Calculated properties

Compound, Space group, Functional, Lowest optical phonon at the zone centre (negative if imaginary) [cm⁻¹], Mean linear thermal expansion coefficient at 300 K [10⁻⁶/K], Mean Grüneisen parameter at 300 K, Heat capacity at constant pressure at 300 K [J/(mol K)], Entropy at 298.15 K [J/(mol K)]
In₄PAsBi₂, P4̄2m, PET-OMAD-S (machine-learned potential), 29.63, 6.747, 0.731, 192.48, 353.92